Simulation summary

## K2Zn(NH2)4 (P-1), electrons
HSE06 + SOC results
maximum power factor per unit relaxation time (PF/τ) at room temperature: 2.8 ×10¹⁰ W/(m K² s)
maximum power factor per unit relaxation time (PF/τ) at 600 K: 7.7 ×10¹⁰ W/(m K² s)
maximum power factor per unit relaxation time (PF/τ) at 900 K: 14 ×10¹⁰ W/(m K² s)

## Ca2Bi2O2Se3 (C2/m), holes
HSE06 + SOC results
maximum power factor per unit relaxation time (PF/τ) at room temperature: 6.6 ×10¹⁰ W/(m K² s)
maximum power factor per unit relaxation time (PF/τ) at 600 K: 22 ×10¹⁰ W/(m K² s)
maximum power factor per unit relaxation time (PF/τ) at 900 K: 40 ×10¹⁰ W/(m K² s)

## ordered Ba1.5Sr0.5YSbO6 (R3), holes
HSE06 + SOC results
maximum power factor per unit relaxation time (PF/τ) at room temperature: 27 ×10¹⁰ W/(m K² s)
maximum power factor per unit relaxation time (PF/τ) at 600 K: 35 ×10¹⁰ W/(m K² s)
maximum power factor per unit relaxation time (PF/τ) at 900 K: 39 ×10¹⁰ W/(m K² s)

## ZrSeS (P3m1), holes
HSE06 + SOC results
maximum power factor per unit relaxation time (PF/τ) at room temperature: 8.5 ×10¹⁰ W/(m K² s)
maximum power factor per unit relaxation time (PF/τ) at 600 K: 25 ×10¹⁰ W/(m K² s)
maximum power factor per unit relaxation time (PF/τ) at 900 K: 45 ×10¹⁰ W/(m K² s)

## SrO3 (Aea2), holes
r2SCAN + SOC results
maximum power factor per unit relaxation time (PF/τ) at room temperature: 5.8 ×10¹⁰ W/(m K² s)
maximum power factor per unit relaxation time (PF/τ) at 600 K: 15 ×10¹⁰ W/(m K² s)
maximum power factor per unit relaxation time (PF/τ) at 900 K: 23 ×10¹⁰ W/(m K² s)

## Ag2MgSnS4 (I-4), mobile electrons
HSE06 + SOC results
maximum power factor per unit relaxation time (PF/τ) at room temperature: 1.9 ×10¹⁰ W/(m K² s)
maximum power factor per unit relaxation time (PF/τ) at 600 K: 5.1 ×10¹⁰ W/(m K² s)
maximum power factor per unit relaxation time (PF/τ) at 900 K: 9.0 ×10¹⁰ W/(m K² s)

## In2SiF6 (Fmmm), holes
r2SCAN + SOC results
maximum power factor per unit relaxation time (PF/τ) at room temperature: 7.1 ×10¹⁰ W/(m K² s)
maximum power factor per unit relaxation time (PF/τ) at 600 K: 17 ×10¹⁰ W/(m K² s)
maximum power factor per unit relaxation time (PF/τ) at 900 K: 28 ×10¹⁰ W/(m K² s)

## In2Te2S (C2/m), holes
HSE06 + SOC results
maximum power factor per unit relaxation time (PF/τ) at room temperature: 4.4 ×10¹⁰ W/(m K² s)
maximum power factor per unit relaxation time (PF/τ) at 600 K: 9.5 ×10¹⁰ W/(m K² s)
maximum power factor per unit relaxation time (PF/τ) at 900 K: 15 ×10¹⁰ W/(m K² s)

## Cu2ZnO4 (I41/amd), mobile electrons
r2SCAN + SOC results
remark: The undoped crystal's own electrons and holes change the coefficient by 10 μV/K or more up to 10¹⁹ per cm³ at 600 K and up to 10²⁰ at 900 K, and the second set's often at heavier doping and lower temperature too. Those values hang on the gap, and on giving electrons and holes the same relaxation time. r2SCAN usually makes a gap too narrow. HSE06 gives these bands a gap of 2.26 eV
maximum power factor per unit relaxation time (PF/τ) at room temperature: 27 ×10¹⁰ W/(m K² s)
maximum power factor per unit relaxation time (PF/τ) at 600 K: 66 ×10¹⁰ W/(m K² s)
maximum power factor per unit relaxation time (PF/τ) at 900 K: 93 ×10¹⁰ W/(m K² s)

## KSb2 (C2/m), mobile electrons
HSE06 + SOC results
maximum S²σ/τ at room temperature for abs(S) ≥ 100 μV/K: 3.7 ×10¹⁰ W/(m K² s)
maximum S²σ/τ at 600 K for abs(S) ≥ 100 μV/K: 28 ×10¹⁰ W/(m K² s)

## SrTiSi2O7 (Cmcm), mobile electrons
HSE06 + SOC results
maximum power factor per unit relaxation time (PF/τ) at room temperature: 14 ×10¹⁰ W/(m K² s)
maximum power factor per unit relaxation time (PF/τ) at 600 K: 19 ×10¹⁰ W/(m K² s)
maximum power factor per unit relaxation time (PF/τ) at 900 K: 17 ×10¹⁰ W/(m K² s)

## KH2PO4 (P-1), holes
HSE06 + SOC results
remark: The holes are so heavy that they may hop rather than move in bands, which the calculation assumes
maximum power factor per unit relaxation time (PF/τ) at room temperature: 3.3 ×10¹⁰ W/(m K² s)
maximum power factor per unit relaxation time (PF/τ) at 600 K: 3.1 ×10¹⁰ W/(m K² s)
maximum power factor per unit relaxation time (PF/τ) at 900 K: 2.9 ×10¹⁰ W/(m K² s)